First-principles data

* Zr₃Mn₄Ge₄ in Immm: r2SCAN+DMFT at 600 K with a fixed double counting visible light transmittance of a 10 nm metal film (DMFT) 27 %, paramagnetic gap from the DMFT optics calculation 0.0 eV, conductivity spectral weight from 0 to 0.5 eV in DMFT, normalised to its band-theory value 77 %, DMFT absorption coefficient at 5000 nm 20.6 per μm, reflectivity at 5000 nm (DMFT) 78 %, α_sol (flat surface, DMFT) 47.5 %
* Mn2B3 in Cmcm: r2SCAN+DMFT at 600 K with a fixed double counting visible light transmittance of a 10 nm metal film (DMFT) 28 %, paramagnetic gap from the DMFT optics calculation 0.0 eV, conductivity spectral weight from 0 to 0.5 eV in DMFT, normalised to its band-theory value 65 %, DMFT absorption coefficient at 5000 nm 27.6 per μm, reflectivity at 5000 nm (DMFT) 83 %, α_sol (flat surface, DMFT) 44.1 %